Simulation summary

LaNb7O19 in P321
functional: r2SCAN
refractive index n⊥ for polarisation normal to c: 2.407
nc: 2.441

Mo2MgO7 in P21, no. 4
functional: r2SCAN
RI for light linearly polarised in the direction θ = 59° (from z), φ = 180° (from x): 1.685
index of refraction for b-polarized light: 1.697
RI for light linearly polarised in the direction θ = 31° (from z), φ = 0° (from x): 1.797

AgDyTe2 in P-421m, no. 113
functional: r2SCAN
refractive index n⊥ for polarisation normal to c: 3.196
nc: 3.062

AlLiSe2 in Pna21, no. 33
functional: r2SCAN
na: 2.141
index of refraction for b-polarized light: 2.112
nc: 2.148